compound  method  remark  result
ScPd2Ga on a SiGe(100) substrate  r²SCAN with HSE06 band edges  this method failed its lab check  electron barrier 0.35 eV; hole barrier 0.68 eV
CaSi2 on an AlGaN2(0001) substrate  r²SCAN with HSE06 band edges  this method failed its lab check  electron barrier 1.45 eV; hole barrier 2.73 eV
a-Lu2Si2O7/GaN heterojunction  r²SCAN with hybrid band edges  a learned potential made the glass; this method failed a lab check: barrier for electrons  electron barrier 2.745 eV
RhSi on a Si(100) substrate, with segregated C  r²SCAN with HSE06 band edges  this method failed its lab check  electron barrier 0.73 eV; hole barrier 0.39 eV
TiRe(110) on a SrMg2N2(0001) substrate  r²SCAN+rVV10 with HSE06 band edges  this method failed a lab check: a barrier's change between two metals on one substrate  electron barrier 0.97 eV; hole barrier 1.98 eV
RuZn3 on a SiGe(110) substrate  r²SCAN with HSE06 band edges  this method failed its lab check  electron barrier 0.79 eV; hole barrier 0.25 eV
Ti5Se4(100) on an AlN(11-20) substrate  r²SCAN+rVV10 with HSE06 band edges  this method failed a lab check: a barrier's change between two metals on one substrate  electron barrier 2.65 eV; hole barrier 3.00 eV
NdMg2(110) on a ZnSnSb2(110) substrate  r²SCAN+rVV10 with HSE06 band edges  this method failed a lab check: a barrier's change between two metals on one substrate; 4f levels left out  electron barrier 0.23 eV; hole barrier 0.13 eV
Pt3Sn(111)/TiO2(101) (anatase structure) interface  r²SCAN+rVV10 with HSE06 band edges  -  electron barrier 0.43 eV
Sc2C(01-11) on a Sr3SiO5(101) substrate  r²SCAN+rVV10 with HSE06 band edges  this method failed a lab check: a barrier's change between two metals on one substrate  electron barrier 1.08 eV; hole barrier 4.53 eV
TiGe2 on GaP(001)  r²SCAN with HSE06 band edges  this method failed a lab check: a barrier's change between two contacts on one III–V crystal; this method failed a lab check: a barrier's change between two nitrides or other such compounds on Si or Ge  electron barrier 1.14 eV; hole barrier 1.10 eV
Pm-3m NbRh3(100) on P-3m1 ZrSe2(0001)  r²SCAN+rVV10 with HSE06 band edges  this method failed a lab check: a barrier's change between two metals on one substrate  electron barrier 0.156 eV; hole barrier 0.689 eV